Calculated properties

Crystal	Space group	Theory	Cell volume V [Å³]	Number of formula units Z	Volume per atom [Å³]
YPtGa3	I-4m2	DFT-PBEsol	177.6	2	17.76